{"compound": "LiMg2Al2VO8", "space_group": "Imm2, no. 44", "method": "r²SCAN+U", "unit cell volume [Å³]": 280.0, "number of atoms in the cell": 28}
{"compound": "Pd6AgZn2", "space_group": "Fmmm", "method": "PET-OMAD-S (machine-learned potential)", "cell volume V (36 atoms) [Å³]": 518.8}
{"compound": "SrBi2Se4", "space_group": "Pnma, no. 62", "method": "r²SCAN+rVV10", "unit-cell volume [Å³]": 828.0, "number of atoms in the cell": 28}
{"compound": "schiavinatoite (NbBO4)", "method": "PBE", "unit-cell volume [Å³]": 217.7, "number of formula units Z": 4, "volume per atom [Å³]": 9.070}
{"compound": "CaMn2Bi2", "space_group": "P2_1/m, no. 11", "method": "r2SCAN", "remark": "not the ground state", "unit cell volume (Z = 2) [Å³]": 261.3}
{"compound": "Ba2Ru3O10", "space_group": "C2/m, no. 12", "method": "r2SCAN", "cell volume [Å³]": 426.9, "number of atoms in the cell": 30}
{"compound": "TiVWSi6", "space_group": "Fmm2, no. 42", "method": "LDA", "cell volume V [Å³]": 471.3, "number of formula units Z": 4}
{"compound": "Mn2SeTe", "space_group": "P3m1", "method": "PET-OMat-S (machine-learned potential)", "remark": "not the ground state", "volume of the unit cell [Å³]": 115.8, "number of formula units Z": 1}
{"compound": "BaSi6N8", "space_group": "Imm2, no. 44", "method": "PBEsol+D3(BJ)", "cell volume V (30 atoms) [Å³]": 355.3}
{"compound": "C18H11F", "space_group": "P2_1, no. 4", "method": "r²SCAN+rVV10", "unit-cell volume (Z = 2) [Å³]": 607.8}
{"compound": "In2GaTeSe2", "space_group": "Cm, no. 8", "method": "rev-vdW-DF2", "unit cell volume [Å³]": 724.9, "number of formula units Z": 4}
{"compound": "ScSeS", "space_group": "P-1", "method": "r²SCAN+rVV10", "volume of the unit cell [Å³]": 126.5, "number of atoms in the cell": 6, "volume per atom [Å³]": 21.09}
{"compound": "GaAl2N3", "space_group": "P-3m1, no. 164", "method": "PBE", "cell volume V (12 atoms) [Å³]": 106.6, "volume per atom [Å³]": 8.883}
{"compound": "Li3CuS4", "space_group": "I-42m, no. 121", "method": "r²SCANh", "cell volume [Å³]": 318.9, "number of formula units Z": 2}
{"compound": "alpha-cristobalite-like CO2", "method": "CHGNet 0.3.0 (machine-learned potential)", "unit cell volume [Å³]": 93.80, "number of formula units Z": 4}
{"compound": "CoThF6", "space_group": "R-3, no. 148", "method": "r²SCAN+U", "cell volume V (hexagonal axes, Z = 3) [Å³]": 384.5}
{"compound": "AgAu4Sn", "space_group": "F-43m", "method": "WC", "conventional cell volume [Å³]": 469.9, "number of atoms in the cell": 24, "volume per atom [Å³]": 19.58}
{"compound": "Ga2O3", "space_group": "Pbcn", "method": "PBE", "volume of the conventional unit cell (Z = 4) [Å³]": 196.9}
{"compound": "Ta2Nb4C3As3", "space_group": "C2/c, no. 15", "method": "r2SCAN", "cell volume V [Å³]": 687.4, "number of formula units Z": 4}
{"compound": "Bi3ScS6", "space_group": "P2_1/m, no. 11", "method": "r²SCAN+rVV10", "unit-cell volume [Å³]": 482.6, "number of atoms in the cell": 20}
{"compound": "NbB2", "space_group": "P6_3/mmc, no. 194", "method": "HISS", "unit cell volume [Å³]": 115.9, "number of atoms in the cell": 12}
{"compound": "Pt2GeSi", "space_group": "P4/nmm, no. 129", "method": "PBEsol", "cell volume (8 atoms) [Å³]": 119.7, "volume per atom [Å³]": 14.96}
{"compound": "RbCdSb", "space_group": "P-6m2, no. 187", "method": "r²SCAN+rVV10", "volume of the conventional unit cell (Z = 1) [Å³]": 110.5, "volume per atom [Å³]": 36.82}
{"compound": "RaFeSi2O6", "space_group": "P4/mmm, no. 123", "method": "r²SCAN+U", "conventional cell volume [Å³]": 300.8, "number of formula units Z": 2}
{"compound": "V2Au", "space_group": "Fmmm, no. 69", "method": "PBEsol", "volume of the conventional unit cell (Z = 4) [Å³]": 171.7}
{"compound": "TaZrCN", "space_group": "P6_3mc, no. 186", "method": "LDA", "volume of the conventional unit cell (8 atoms) [Å³]": 91.70, "volume per atom [Å³]": 11.46}
{"compound": "MgZnIn", "space_group": "P-62m", "method": "HSE06", "unit-cell volume [Å³]": 184.3, "number of atoms in the cell": 9}
{"compound": "hexagonal LaCl3", "space_group": "P63/m", "method": "MACE-MPA-0 (machine-learned potential)", "unit cell volume (Z = 2) [Å³]": 218.8}
{"compound": "GeSi9", "space_group": "Imm2", "method": "PBEsol", "cell volume V (20 atoms) [Å³]": 406.0}
{"compound": "Li2BaTe2", "space_group": "P-3m1, no. 164", "method": "r2SCAN", "unit cell volume (Z = 1) [Å³]": 157.9}
{"compound": "Na2HgSiTe4", "space_group": "I-42m", "method": "HSE06", "cell volume V (Z = 2) [Å³]": 569.1}
{"compound": "BeAl2O4", "space_group": "Fd-3m", "method": "LDA", "volume of the conventional unit cell (56 atoms) [Å³]": 444.1}